FeSb2 (Pnnm) by MACE-MPA-0 (machine-learned potential) => conventional cell volume (Z = 2) 121.1 Å³